Calculated properties

When the potassium chromium oxide K4CrO5 [I4] is calculated with r2SCAN meta-GGA, the formation energy per atom is -1.77 eV per atom.